Q: What does r2SCAN give for LaBiO3 in C2/m?
A: The unit cell volume is 1121 Å³ and the number of formula units Z is 12.

Q: What does SevenNet-0+D3(BJ) (machine-learned potential) give for Mg2MnHgTe4 in No. 156 (remark: not the ground state)?
A: The conventional cell volume (8 atoms) is 263.3 Å³.

Q: What does PBE give for Hf4TaN5 in No. 139?
A: The unit cell volume is 229.5 Å³, the number of formula units Z is 2 and the volume per atom is 11.47 Å³.

Q: What does PET-OMAD-S (machine-learned potential) give for Ga4NP2As in P3m1?
A: The cell volume V (Z = 1) is 147.3 Å³.

Task: estimate the MACE-MPA-0 (machine-learned potential) result for Mg3AlGaO6 in R3m.
Answer: unit cell volume (hexagonal axes) 371.9 Å³ and number of atoms in the cell 33

Task: estimate the r2SCAN+U result for KCoMn2O6 in No. 12.
Answer: unit cell volume 267.6 Å³, number of formula units Z 2 and volume per atom 13.38 Å³

Q: What does PBEsol give for MnS2 in Pnnm (remark: not the ground state)?
A: The cell volume V (Z = 2) is 80.47 Å³.

Task: estimate the PET-OMat-S+D3(BJ) (machine-learned potential) result for epsilon-indium sulfide.
Answer: volume of the unit cell (hexagonal axes, 30 atoms) 665.5 Å³

Task: estimate the r2SCAN result for LaAu3O6 in P21/c.
Answer: volume of the conventional unit cell (Z = 4) 571.6 Å³

Task: estimate the PBEsol result for CsRbHCl in R3m.
Answer: unit cell volume (hexagonal axes, 12 atoms) 400.5 Å³

Q: What does HSE06 give for V10Ru in No. 12?
A: The cell volume V (Z = 2) is 285.8 Å³ and the volume per atom is 12.99 Å³.

Q: What does r2SCAN give for Rb2UTiO6 in Amm2?
A: The unit cell volume is 298.4 Å³ and the number of formula units Z is 2.

Q: What does PBEsol give for sodium iron trifluoride in No. 63?
A: The volume of the unit cell is 229.2 Å³ and the number of formula units Z is 4.

Q: What does PBEsol give for HfZr2Ag in No. 123?
A: The volume of the conventional unit cell (4 atoms) is 82.55 Å³.

Q: What does r2SCAN give for Mg2ZrSnO6 in No. 146?
A: The unit-cell volume (hexagonal axes, 30 atoms) is 339.9 Å³ and the volume per atom is 11.33 Å³.

Task: estimate the r2SCAN result for Ca3Pr3Th2Zn4 in P4/mmm.
Answer: conventional cell volume (12 atoms) 358.2 Å³

Task: estimate the LDA result for In3GaAsPSb2 in No. 8.
Answer: cell volume V (16 atoms) 452.7 Å³ and volume per atom 28.29 Å³

Q: What does r2SCAN give for Sr2Pt2Au in No. 71?
A: The volume of the conventional unit cell is 238.0 Å³ and the number of atoms in the cell is 10.

Task: estimate the r2SCAN result for SnGe2N4 in No. 166.
Answer: volume of the unit cell (hexagonal axes) 252.8 Å³, number of atoms in the cell 21 and volume per atom 12.04 Å³

Q: What does MACE-MPA-0 (machine-learned potential) give for PdSi2P3 in No. 44?
A: The unit cell volume (12 atoms) is 219.7 Å³.

Q: What does PET-MAD-S 1.6 (machine-learned potential) give for lanthanum monogermanide in No. 63?
A: The volume of the unit cell (Z = 8) is 427.3 Å³.

Q: What does PBEsol give for SrZrCu2 in No. 123?
A: The unit-cell volume is 81.82 Å³ and the number of formula units Z is 1.

Task: estimate the r2SCAN+D3(BJ)-ATM result for Fr2NaGaCl5F in No. 107.
Answer: unit cell volume 527.9 Å³, number of formula units Z 2 and volume per atom 26.40 Å³

Task: estimate the HSE06 result for Hf4Se3S in No. 5.
Answer: volume of the unit cell 299.0 Å³ and number of formula units Z 2

Task: estimate the r2SCAN result for La3NiAlS7 in No. 173.
Answer: conventional cell volume (Z = 2) 545.0 Å³

Q: What does PBEsol give for SrZn2GaSn in No. 44?
A: The unit-cell volume (Z = 2) is 214.2 Å³.

Q: What does PBEsol give for YPt5 in No. 191?
A: The unit cell volume (Z = 1) is 106.4 Å³.

Task: estimate the r2SCAN result for Cu2CdHfS4 in P-42m.
Answer: conventional cell volume 179.4 Å³ and number of formula units Z 1

Q: What does PBEsol give for Al3V3As8 in No. 174?
A: The unit-cell volume (14 atoms) is 315.5 Å³.

Task: estimate the revPBE0 result for Ca2MgHg3O6 in No. 12.
Answer: unit cell volume 393.8 Å³ and number of formula units Z 2

Q: What does PBE give for hafnium oxide in No. 137?
A: The cell volume (Z = 2) is 68.12 Å³ and the volume per atom is 11.35 Å³.

Q: What does PBE give for HfZrCN in No. 123?
A: The unit cell volume (Z = 1) is 48.96 Å³.